{"compound": "Rb2FeF5", "space_group": "Pnma", "method": "r2SCAN+U", "mean on site force constant (Rb) [N/m]": 41, "mean on site force constant (Fe) [N/m]": 343, "mean on site force constant (F) [N/m]": 98}
{"compound": "Sr2TiIrO6", "space_group": "C2/m", "method": "r2SCAN", "mean on site force constant (Sr) [N/m]": 87, "mean on site force constant (Ti) [N/m]": 244, "mean on site force constant (Ir) [N/m]": 643, "mean on site force constant (O) [N/m]": 182}
{"compound": "O4PuSr", "space_group": "C2/m", "method": "r2SCAN", "mean on site force constant (Sr) [N/m]": 137, "mean on site force constant (Pu) [N/m]": 525, "mean on site force constant (O) [N/m]": 163}
{"compound": "B2 RuV", "space_group": "Pm-3m", "method": "r2SCAN", "mean on site force constant (V) [N/m]": 134, "mean on site force constant (Ru) [N/m]": 129}
{"compound": "Gd2HfO5", "space_group": "C2/c", "method": "r2SCAN", "mean on site force constant (Gd) [N/m]": 241, "mean on site force constant (Hf) [N/m]": 343, "mean on site force constant (O) [N/m]": 176}
{"compound": "AsLaSrTe", "space_group": "R3m", "method": "r2SCAN+rVV10", "mean on site force constant (Sr) [N/m]": 69, "mean on site force constant (La) [N/m]": 103, "mean on site force constant (As) [N/m]": 87, "mean on site force constant (Te) [N/m]": 73}
{"compound": "F5FeK2", "space_group": "C2/m", "method": "r2SCAN+U", "mean on site force constant (K) [N/m]": 42, "mean on site force constant (Fe) [N/m]": 353, "mean on site force constant (F) [N/m]": 102}
{"compound": "Ag2Cs2Te4Zr", "space_group": "C222", "method": "r2SCAN+rVV10", "mean on site force constant (Cs) [N/m]": 23, "mean on site force constant (Ag) [N/m]": 52, "mean on site force constant (Zr) [N/m]": 211, "mean on site force constant (Te) [N/m]": 94}